Computed values

formula, space group, case, theory, remark, CBM depth below vacuum [eV]
(20-1)-oriented Sr2CoB2O6 surface, No. 12, "O-terminated, with B beneath, from the bulk band edges", HSE06, -, 2.42
(001)-oriented Pr4Na2O2Cl9 surface, No. 11, "Cl-terminated, with 2 Na beneath, from the bulk band edges", r2SCAN, 4f levels left out, 1.57
(001)-oriented MgSr2TeO6 surface, No. 12, "terminated by half a layer of Mg, with O beneath, from the bulk band edges", HSE06, -, 0.76
(11-20)-oriented SrGeWO6 surface, No. 149, "terminated by half a layer of O, with half a layer of O and O beneath, from the bulk band edges", HSE06, -, 5.02